DFT results

monoclinic GeSiO4 [#7] was studied in SevenNet-0 (machine-learned potential), where its unit cell volume equals 191.9 Å³ and its number of atoms in the cell equals 12.
Within WC, HfV3P2 [I4mm] is found to have a cell volume of 164.9 Å³, a number of atoms in the cell of 12 and a volume per atom of 13.74 Å³.
Within r2SCAN+D3(BJ)-ATM+SOC, monoclinic AlYCl6 [#5] is found to have a volume of the conventional unit cell (16 atoms) of 420.3 Å³ and a volume per atom of 26.27 Å³.
Within r2SCAN+rVV10, triclinic Tl4SiCS6 [#2] is found to have a unit cell volume (24 atoms) of 599.8 Å³ and a volume per atom of 24.99 Å³.
Within PBEsol, hexagonal SnGaLa [#191] is found to have a unit cell volume (Z = 2) of 155.3 Å³ and a volume per atom of 25.88 Å³.
trigonal Au4Cd3Sr [#156] was studied in r2SCAN, where its unit cell volume equals 184.7 Å³, its number of formula units Z equals 1 and its volume per atom equals 23.08 Å³.
Within PET-OMAD-S (machine-learned potential), monoclinic In2Cu3 [#12] (remark: doubtful: it relaxed to a cell whose proportions differ from the given one's by over 8%) is found to have a cell volume (10 atoms) of 162.4 Å³.
tetragonal PdRhLa2 [#123] was studied in mBEEF, where its cell volume V (Z = 1) equals 93.63 Å³.